Simulation summary

[DFT-r2SCAN] ScCu2Zn4 (I4/mmm, tetragonal): shear modulus = 53 GPa, Young's modulus = 137 GPa
[DFT-r2SCAN] La2MgIr3Al4 (P-4m2, tetragonal): absorption of a small sphere in water (400 to 700 nm) = 17 μm²/μm³, absorption of a small sphere in water (700 to 1350 nm) = 6.1 μm²/μm³
[r2SCAN+D3(BJ)] Zr2Br3Cl3 (P-62m), neutral Zr vacancy, 24-atom cell: mean outward shift of the defect site's first shell of neighbours = -0.065 Å, largest shift of a host atom = 0.438 Å
[DFT-HSE06] HgGeSe(0 1 0) surface (Pmn21, orthorhombic), Hg termination above Hg, from the bulk band edges: surface ionization energy = 4.8 eV
[DFT-r2SCAN] Sr2Rh (Pnma): wavelength (dip in reflectance) = 580 nm, reflectance (dip in reflectance) = 46 %
[DFT-r2SCAN] SrMgPd2Ga4 (R-3m, rhombohedral): width of hyperbolic range = 0.00 eV, mean interband ε2 from 800 to 2500 nm = 24
[DFT-r2SCAN] SrAu4Al2 (I4/mmm, tetragonal): states at Fermi level with spin-orbit coupling = 0.31 per eV per atom
[r2SCAN+U] SrCo6O11 (P63/mmc, hexagonal): bulk over shear modulus = 1.80, longitudinal sound speed = 7.58 km/s, transverse sound speed = 4.28 km/s, mean sound speed = 4.76 km/s, Debye temperature = 668 K, minimum lattice thermal conductivity = 2.0 W/(m K)